ZnIn<sub>2</sub>Cl<sub>4</sub> in C2/m
functional: optPBE-vdW
calculated band gap: 2.86 eV

AgMn<sub>2</sub>Cl<sub>6</sub> in P-31m
functional: HSE06 hybrid DFT
calculated band gap: 0.00 eV